Simulation summary

Task: estimate the rVV10 result for a Bi atom occupying a Hf lattice site (Bi_Hf) in hafnium pentatelluride (#63) (1 of 6 replaced) (remark: doubtful).
Answer: energy of substitution 2.9 eV

Q: What does r²SCAN+rVV10 give for a Nb atom occupying a Sn lattice site (Nb_Sn) in La2O6SnSr (#14) (1 of 4 replaced) (remark: doubtful: it includes the strain energy of another functional's geometry)?
A: The energy of substitution is -2.8 eV.

Q: What does DFT (r2SCAN) give for an Ag atom occupying a Pd lattice site (Ag_Pd) (site 2 of 5) in HfIn3Pd12 (#123) (1 of 24 replaced)?
A: The energy of substitution is 0.2 eV.

Task: estimate the DFT-PBEsol result for Se at a substitutional site (Se_C) in cubic diamond (carbon) (1 of 54 replaced).
Answer: energy of substitution 13.8 eV